Simulation summary

Crystal	Space group	Method	Result
monoclinic Ba3Mo2O8	C2	r2SCAN+U	unit cell volume (26 atoms) 439.4 Å³; volume per atom 16.90 Å³
orthorhombic hafnium germanate	P21212	MACE-MPA-0 (machine-learned potential)	unit cell volume (12 atoms) 131.0 Å³; volume per atom 10.92 Å³
D022 TaAl3	I4/mmm	EAM (force field)	unit cell volume 134.7 Å³; number of atoms in the cell 8
fluorite-type scandium dihydride	Fm-3m	PET-OMAD-S (machine-learned potential)	unit cell volume 105.5 Å³; number of atoms in the cell 12
L10 NiZn	P4/mmm	optB88-vdW	unit cell volume 24.24 Å³; number of atoms in the cell 2
Al2PSb	R3m	revTPSS	unit cell volume (hexagonal axes) 297.1 Å³; number of formula units Z 3
trigonal Li2Lu2O5Rb2	P3m1	r2SCANh	unit cell volume (11 atoms) 157.6 Å³; volume per atom 14.33 Å³
hexagonal InNbS2	P63/mmc	DFT-r2SCAN	unit cell volume (8 atoms) 167.7 Å³
triclinic AlSi2SnY2	P-1	AM05	unit cell volume 122.9 Å³; number of formula units Z 1; volume per atom 20.48 Å³
rhombohedral ordered Zn0.25Hg0.75Se0.25Te0.75	R3m	PET-MAD-S 1.6 (machine-learned potential)	unit cell volume (hexagonal axes, 24 atoms) 770.2 Å³
cubic BSc3Sn	Pm-3m	r2SCAN+rVV10	unit cell volume 99.55 Å³; number of atoms in the cell 5; volume per atom 19.91 Å³
monoclinic AlIn2N4Y	C2	PET-OMat-S+D3(BJ) (machine-learned potential)	unit cell volume (16 atoms) 235.6 Å³; volume per atom 14.73 Å³